{"formula": "post-perovskite calcium ruthenium trioxide (CaRuO3)", "xc": "r2SCAN", "constant-volume heat capacity at 50 K [J/(mol K)]": 8.0, "constant-volume heat capacity at 100 K [J/(mol K)]": 33.0, "constant-volume heat capacity at 200 K [J/(mol K)]": 75.0, "constant-volume heat capacity at 298 K [J/(mol K)]": 96.5, "constant-volume heat capacity at 600 K [J/(mol K)]": 116.5, "constant-volume heat capacity at 1000 K [J/(mol K)]": 121.5}
{"formula": "layered perovskite lanthanum dititanate (La2Ti2O7)", "sg": "#4", "xc": "r2SCAN+U, quasi-harmonic to first order, at constant pressure, with the electrons' part, if any", "Cp(300 K) from r2SCAN+U [J/(mol K)]": 218}
{"formula": "Rb3ZnO3", "sg": "C2/m", "xc": "r2SCAN", "energy above hull (E_hull) [meV/atom]": 64, "cohesive energy [eV atom⁻¹]": 3.03, "D(EF) [per eV per atom]": 0.29, "band value of the electronic specific heat coefficient [mJ/(mol K²)]": 4.83, "theoretical density [g/cc]": 4.37}
{"formula": "cubic Ti₃Pt", "sg": "#223", "xc": "PBEsol+DMFT", "electronic specific heat coefficient [mJ/(mol K²)]": 16.096}